Simulation summary

| compound | space group | system | method | remark | result |
|---|---|---|---|---|---|
| Y3Ir2 | I4/mcm | (110) surface, ending in 2 Ir (out of YIr2) over 4 Y, 4 Y and Y8Ir10 and, on the other side, ending in Ir over Y (out of YIr2) and 2 Ir | r2SCAN meta-GGA | - | averaged surface energy E_surf 1.36 J/m2; tensile surface stress averaged over both faces and all in-plane directions 1.4 N/m |
| LaNi2Sb2 | I4/mmm, tetragonal | - | SevenNet-0 (machine-learned potential) | without LO-TO splitting | highest-frequency Γ mode without LO–TO splitting 193 cm⁻¹ |